Simulation summary

Calculations on TaRe3Be8 (P3m1) with r2SCAN yield an electrons per atom (filled shells, Ta 5d) of 3.9, a band centre from the Fermi level (filled shells, Ta 5d) of -3.01 eV, an electrons per atom (filled shells, Re 5d) of 5.8 and a band centre from the Fermi level (filled shells, Re 5d) of -3.38 eV.
With HSE06, we obtain for Gd replacing Hf in non-crystalline HfSiO4 (mean over sites) (remark: this method missed its lab check; a learned potential made the glass; only 3 of 6 sites gave a value) a vertical level above valence band (charge -1 to 0) of 0.08 eV and a vertical level below conduction band (charge -1 to 0) of 5.87 eV.
With r2SCAN + spin-orbit coupling, we obtain for electrons as charge carriers in Be2GeSiAs4 (I-4, no. 82) (remark: The undoped crystal's own electrons and holes change the coefficient by 10 μV/K or more up to 10¹⁸ per cm³ at 900 K, and the second set's often at heavier doping and lower temperature too. Those values hang on the gap, and on giving electrons and holes the same relaxation time. r2SCAN usually makes a gap too narrow. HSE06 gives these bands a gap of 1.15 eV) a Seebeck coefficient at 900 K (doping 1e+18 per cm³) of -393 μV/K, a Seebeck coefficient at 900 K (doping 1e+19 per cm³) of -320 μV/K and a Seebeck coefficient at 900 K (doping 1e+20 per cm³) of -160 μV/K.
With r2SCAN+rVV10, we obtain for AlGaN2(100) (Pmc2_1) [wurtzite (11-20)] on a K3P(0001) (P6_3/mmc) substrate, lattice match 2 a work of separation of 0.641 J/m², a shortest distance across of 2.45 Å and an interface dipole of 2.66 eV.
Calculations on Cu3Pd3Se8 (R-3m, no. 166) with r2SCAN yield an interband ε2 (3 eV) of 7.2 and an interband ε2 (5 eV) of 3.8.
Calculations on CsGaHfCl6 (P-31c, no. 163) with r2SCAN+rVV10 yield an energy above hull of 93 meV/atom, a cohesive energy of 3.97 eV/atom, a density of 3.11 g/cm³ and a formation energy with spin-orbit coupling of -1.926 eV/atom.
Calculations on DyCrSe3 (Pnma, no. 62) with HSE06 (remark: 4f levels left out) yield a computed least direct gap of 0.61 eV.
With r2SCAN, we obtain for Rb2BaNb2O7 (C2/m, no. 12) a quadrupole coupling size (Ba) of 13.8 MHz, a highest NQR line (Ba) of 6.91 MHz, a field gradient Vzz (Nb) of -8.49 ×10²¹ V/m², a field gradient's asymmetry (Nb) of 0.09, a quadrupole coupling size (Nb) of 65.7 MHz and a highest NQR line (Nb) of 10.9 MHz.
With optB88-vdW, we obtain for Pb8S5SeTe2 (P2/m, no. 10) (remark: doubtful) a mean electron effective mass of 0.15 electron masses.
Calculations on ZnPdCl5 (C2/c) with r2SCAN yield an energy above hull of 40 meV/atom, a cohesive energy of 2.62 eV/atom and a density of 3.54 g/cm³.
Calculations on Hf3O3N2 (Cm, no. 8) with r2SCAN yield an energy above hull of 20 meV/atom, a cohesive energy of 7.62 eV/atom, a density of 9.12 g/cm³ and a formation energy with spin-orbit coupling of -2.964 eV/atom.
Calculations on Nb3Si (Pmmn, no. 59) with r2SCAN yield a density of states within about 0.4 eV of the Fermi level of 0.701 states/eV per atom.
With derived from diffusion Monte Carlo on cohesion (with LDA's fixed nodes) and from the RPA on formation and cohesion (on r2SCAN's orbitals), we obtain for NaCl (sodium chloride) (P6_3/mmc, no. 194) a shortfall of the RPA's cohesive energy of 0.13 eV per atom.
Calculations on KCuMn2Br8 (P-3, no. 147) with r2SCAN+U+rVV10 yield a field gradient's asymmetry (Mn) of 0.00, a quadrupole coupling size (Mn) of 5.07 MHz and a highest NQR line (Mn) of 1.52 MHz.
Calculations on hole carriers in MgCd2Se2S (Cmc2_1, no. 36) with HSE06 + spin-orbit coupling yield a Seebeck coefficient at 300 K (doping 1e+18 per cm³) of 545 μV/K, a Seebeck coefficient at 300 K (doping 1e+19 per cm³) of 350 μV/K, a Seebeck coefficient at 300 K (doping 1e+20 per cm³) of 175 μV/K and a Seebeck coefficient at 300 K (doping 1e+21 per cm³) of 53 μV/K.
Calculations on Ag2ScInS4 (I-4, no. 82) with HSE06 yield a computed least direct gap of 2.69 eV and a computed band gap with spin-orbit coupling of 2.59 eV.
With HSE06, we obtain for Pr2H4Te (R-3m, no. 166) (remark: 4f levels left out) a computed band gap of 1.99 eV.
Calculations on Ba2RhO3F (P4/nmm, no. 129) (at 300 K) with r2SCAN yield a frequency below which heat is carried (50%) of 52 cm-1 and a frequency below which heat is carried (90%) of 263 cm-1.
Calculations on the (10-11) surface of BaSrSeS (R3m) (ending in half a plane of Se over Ba and, on the other side, ending in half a plane of Se over Sr) with r2SCAN+rVV10 yield a mean surface energy of 0.85 J/m², a filled surface states above valence top of 0.57 eV and a mean tensile surface stress averaged over directions of 0.1 N/m.
With r2SCAN+rVV10, we obtain for Rb2PuCl5 (Pnma) a bulk modulus of 22 GPa.
With HSE06, we obtain for neutral Tl on the Ca site in CaTl3 (Pm-3m, no. 221) (32-atom cell) a density of states within about 0.4 eV of the Fermi level of 0.447 states/eV per atom.
Calculations on BaCuIn2Sn (I4mm, no. 107) with r2SCAN yield a superconducting gap of 0.023 meV, a London penetration depth of 52 nm, a coherence length of 5000 nm, a Sommerfeld coefficient with phonon enhancement of 5.9 mJ/(K² mol of formula units), a states of both spins at Fermi level of 0.36 per eV per atom and a plasma energy of 4.5 eV.
With r2SCAN+rVV10, we obtain for La6As3SeS2 (C2/m, no. 12) a states at the Fermi level per eV per atom of its element (La 5d) of 0.56, a states at the Fermi level per eV per atom of its element (La 4f) of 0.10, a states at the Fermi level per eV per atom of its element (As 4s) of 0.001, a states at the Fermi level per eV per atom of its element (As 4p) of 0.074, a states at the Fermi level per eV per atom of its element (Se 4p) of 0.059 and a states at the Fermi level per eV per atom of its element (S 3p) of 0.051.
Calculations on Ag2BeSiO4 (Pca2_1, no. 29) with r2SCAN shifted to the HSE06 gap yield a refractive index at long wavelengths of 1.94, an electronic permittivity of 3.76, a refractive index at 589 nm of 1.99, a birefringence at long wavelengths of 0.013, a birefringence at 589 nm of 0.021 and an onset of direct absorption at 1 per μm of 3.15 eV.
Calculations on Rb2PtS2(011) surface (Immm, no. 71) (top layer Rb, then S) with r2SCAN+rVV10 yield an outer atoms move out from slab middle (Rb) of -0.09 Å.
Calculations on SrLa2SnN4 (Cmcm, no. 63) with r2SCAN yield a mean electron effective mass of 0.33 electron masses.
Calculations on KCu2VSe4 (Ama2) with r2SCAN yield an energy above hull of 0.0 meV/atom, a cohesive energy of 3.75 eV/atom and a density of 4.46 g/cm³.
Calculations on H2HgNBr (Pmma, no. 51) with r2SCAN+D3(BJ) yield a volume of 16.5 Å³ per atom.
Calculations on SrCaI4 (P2/m) with r2SCAN+rVV10 yield a nearest neighbours (Ca–I) of 3.13 Å and a nearest neighbours (Sr–I) of 3.26 Å.
With r2SCAN+rVV10, we obtain for C13H8BrNOS (P2_1, no. 4) an elastic constant (C46) of 1.3 GPa.
Calculations on WTaS4 (P-6m2, no. 187) with rev-vdW-DF2 yield a bulk modulus of 58 GPa.
Calculations on V3Cr2 (R-3m) with SevenNet-l3i5 (machine-learned potential) yield a formation energy of -0.11 eV per atom.